First-principles data

PBE0 gives orthorhombic K2Ga4O7 in C2221, No. 20 an E_f of -1.90 eV atom⁻¹.